DFT results

r²SCAN+rVV10 predicts that C6H12N2S2 (P21/c) has a quadrupole coupling size (S) of 41.9 MHz and a highest NQR line (S) of 22.3 MHz.
r²SCAN+rVV10 predicts that BaSr2Pt (Cmcm) has a quadrupole coupling size (Sr) of 17.7 MHz and a highest NQR line (Sr) of 2.92 MHz.
r²SCAN+rVV10 gives SrGaAs (Pnma) a quadrupole coupling size (Ga) of 26.8 MHz, a highest NQR line (Ga) of 13.8 MHz, a field gradient Vzz (As) of 19.3 ×10²¹ V/m², a field gradient's asymmetry (As) of 0.33, a quadrupole coupling size (As) of 145 MHz and a highest NQR line (As) of 74.0 MHz.
DFT (r2SCAN) predicts that In3Pt2Sc2Ti (Amm2, orthorhombic) has a quadrupole coupling size (Ti) of 18.4 MHz and a highest NQR line (Ti) of 3.90 MHz.
DFT (r2SCAN) gives In2Pd3Sb (Cmcm, orthorhombic) a quadrupole coupling size (Sb) of 55.3 MHz and a highest NQR line (Sb) of 15.9 MHz.
r²SCAN+U predicts that MgNiO8P2Sr (P-1, triclinic) has a quadrupole coupling size (Mg) of 9.26 MHz, a highest NQR line (Mg) of 2.60 MHz, a field gradient Vzz (Ni) of 5.69 ×10²¹ V/m², a field gradient's asymmetry (Ni) of 0.23, a quadrupole coupling size (Ni) of 22.3 MHz and a highest NQR line (Ni) of 11.2 MHz.
DFT (r2SCAN) predicts that Y2ScCu (P4mm) has a quadrupole coupling size (Cu) of 1.22 MHz and a highest NQR line (Cu) of 0.612 MHz.
r²SCAN+rVV10 gives AlIn2Se4 (I-42m, tetragonal) a quadrupole coupling size (Al) of 7.51 MHz, a highest NQR line (Al) of 2.25 MHz, a field gradient Vzz (Se) of 16.2 ×10²¹ V/m² and a field gradient's asymmetry (Se) of 0.98.
r²SCAN+U predicts that FeNiO9P2Zn (Pnma, orthorhombic) has a quadrupole coupling size (Ni) of 12.7 MHz, a highest NQR line (Ni) of 6.61 MHz, a field gradient Vzz (Fe) of 1.58 ×10²¹ V/m² and a field gradient's asymmetry (Fe) of 0.23.
DFT (r2SCAN) gives BiMg2Na3O6 (C2/m, monoclinic) a quadrupole coupling size (Mg) of 3.15 MHz and a highest NQR line (Mg) of 0.944 MHz.
DFT (r2SCAN) predicts that CaIO2Sb (Cmcm, orthorhombic) has a quadrupole coupling size (Sb) of 319 MHz, a highest NQR line (Sb) of 95.2 MHz, a field gradient Vzz (O) of 5.42 ×10²¹ V/m², a field gradient's asymmetry (O) of 0.87, a quadrupole coupling size (O) of 3.35 MHz and a highest NQR line (O) of 0.906 MHz.
DFT (r2SCAN) predicts that CoMgSc3 (P21/m, monoclinic) has a quadrupole coupling size (Co) of 53.0 MHz and a highest NQR line (Co) of 11.0 MHz.